monoclinic HfO2, O vacancy paired with a substitutional S impurity at the O site
functional: HSE
remark: S_O–v_O(+8) is lower with its parts further apart; S_O–v_O(+8) has rearranged away from the named sites; S_O–v_O(+8) may not be converged; the host may rearrange around S_O–v_O(+8); the host may rearrange around S_O(+6); S_O(+6) may not be converged; a level of S_O–v_O may be missing
E_bind ((S_{O}-V_{O})⁺⁸ formed from S_{O}⁺⁶ + V_{O}⁺², isolated defects minus complex): -1.86 eV

diamond cubic Si (space group Fd-3m), S on Si's site next to interstitial N
functional: HSE
E_bind ((S_{Si}-N_{i})⁺¹ formed from S_{Si}⁺¹ + N_{i}⁰, isolated defects minus complex): 1.86 eV
E_bind ((S_{Si}-N_{i})⁰ formed from S_{Si}⁺¹ + N_{i}⁻¹, isolated defects minus complex): 1.62 eV